Q: What does r2SCAN give for the 193Ir nuclear gamma resonance (NGR) spectrum of FeInIrO6 [P-31c]?
A: The chemical isomer shift of Ir relative to iridium metal is 0.73 mm/s.

Q: What does r2SCAN give for the 193Ir Mössbauer spectrum of Ta5Nb4Ir [P4/mmm]?
A: The chemical isomer shift of Ir relative to iridium metal is 1.45 mm/s.